* monoclinic Al₆GaP₇ (Cm): GFN1-xTB (tight binding) volume of the conventional unit cell 604.4 Å³, number of atoms in the cell 28, volume per atom 21.59 Å³
* trigonal Ga₅InN₆ (P3m1): r2SCAN volume of the conventional unit cell 432.7 Å³, number of formula units Z 3, volume per atom 12.02 Å³
* cubic perovskite F₃KMg: PET-OMat-S (machine-learned potential) volume of the conventional unit cell 66.56 Å³, number of atoms in the cell 5, volume per atom 13.31 Å³
* orthorhombic As₂IrMnSr (F222): MACE-MPA-0 (machine-learned potential) volume of the conventional unit cell 408.1 Å³, number of atoms in the cell 20, volume per atom 20.40 Å³
* orthorhombic Sn (Cmce): PBE volume of the conventional unit cell 447.7 Å³, number of atoms in the cell 16
* triclinic CuInS₅Zn₃ (P1): r2SCAN volume of the conventional unit cell (Z = 2) 404.4 Å³
* tetragonal BeO₄W (I4₁/amd): PBE volume of the conventional unit cell (Z = 4) 221.0 Å³
* orthorhombic AsNi₂O₆Sb (Cmcm): PBE+U volume of the conventional unit cell (Z = 4) 524.8 Å³
* tetragonal Co₄Si₄Zr₃ (I4/mmm): r2SCAN volume of the conventional unit cell (Z = 2) 311.5 Å³
* orthorhombic RuSi (Pmmn): PBEsol volume of the conventional unit cell (4 atoms) 52.13 Å³
* Hf2V3Fe (R-3m): SCAN volume of the conventional unit cell (hexagonal axes, Z = 3) 271.8 Å³
* Sc2PBi (R3m): PBEsol volume of the conventional unit cell (hexagonal axes) 260.4 Å³, number of atoms in the cell 12
* Er3FeGe3 (Cmcm): PBE volume of the conventional unit cell 570.1 Å³, number of formula units Z 4
* cubic GaHfLiPd (F4̄3m): SOGGA volume of the conventional unit cell 238.9 Å³, number of atoms in the cell 16
* orthorhombic O₄TaTi (Cmmm): MACE-MPA-0 (machine-learned potential) volume of the conventional unit cell (12 atoms) 137.1 Å³, volume per atom 11.43 Å³
* BaNiSb (P63/mmc): r2SCAN+rVV10 volume of the conventional unit cell 165.8 Å³, number of atoms in the cell 6